formula	space group	theory	result
Rb2I3BrF2	I4mm	GGA-PBEsol	unit cell volume 535.8 Å³; number of atoms in the cell 16
FeSi64	P-43m	r²SCAN	unit cell volume (65 atoms) 1292 Å³
VCrMn4Co6B6	Amm2	r²SCAN	volume of the conventional unit cell 335.5 Å³; number of atoms in the cell 36; volume per atom 9.320 Å³
cubic CsPbCl3	Pm-3m	PET-OMat-S (machine-learned potential)	unit cell volume (5 atoms) 188.6 Å³; volume per atom 37.71 Å³
V6CoNi6	R-3m	GGA-PBE	unit cell volume (hexagonal axes, Z = 3) 467.2 Å³
Y5Pd2Sb	I4/mcm	r²SCAN	unit cell volume (Z = 4) 823.4 Å³
Co2RhNi2Al5	Amm2	PET-OMat-S (machine-learned potential)	unit cell volume 244.4 Å³; number of atoms in the cell 20; volume per atom 12.22 Å³
ordered Ba0.5Sr0.5TiO3	Imm2	GGA-PBEsol	volume of the conventional unit cell (20 atoms) 246.8 Å³; volume per atom 12.34 Å³
Cs2RuCl2F4	Fmmm	r²SCAN	unit cell volume (36 atoms) 837.7 Å³
Li4EuP2	R-3m	r²SCAN	volume of the unit cell (hexagonal axes, Z = 3) 360.6 Å³; volume per atom 17.17 Å³
Mg3OsH6	Cmc21	r²SCAN	unit cell volume (40 atoms) 414.8 Å³; volume per atom 10.37 Å³
BaTi5O11	P21/c	GGA-PBEsol	volume of the unit cell (Z = 4) 794.9 Å³; volume per atom 11.69 Å³
Ce3ZrO8	C2/c	GGA-PBEsol	unit cell volume 607.8 Å³; number of atoms in the cell 48
Pd6Au3Ga	P21/m	r²SCAN	conventional cell volume 312.0 Å³; number of formula units Z 2
W2CoNi	Pmmm	GGA-PBE	volume of the conventional unit cell (4 atoms) 53.12 Å³
alpha-NaNH2	-	r²SCAN	volume of the unit cell (64 atoms) 720.0 Å³
Sr2ZnO2ClBr	I4mm	MS1	conventional cell volume (Z = 2) 277.5 Å³
As2S5	Fdd2	r2SCAN+rVV10	volume of the conventional unit cell (56 atoms) 1542 Å³; volume per atom 27.53 Å³
ordered Si0.5Ge0.25Sn0.25	Cm	PET-OMat-S (machine-learned potential)	volume of the conventional unit cell (8 atoms) 159.8 Å³
Ba2BiInS5	Cmc21	r2SCAN+rVV10	conventional cell volume 978.1 Å³; number of formula units Z 4
YVO3	Pnma	r²SCAN	unit-cell volume (20 atoms) 224.5 Å³; volume per atom 11.22 Å³
K5CoSeO2	P4/mmm	r²SCAN	volume of the conventional unit cell 245.2 Å³; number of formula units Z 1
Ni3Sn4	C2/m	r²SCAN	unit-cell volume 248.4 Å³; number of formula units Z 2
C4Cl3CoO4Si	R3	rev-vdW-DF2	unit-cell volume (hexagonal axes, Z = 3) 742.6 Å³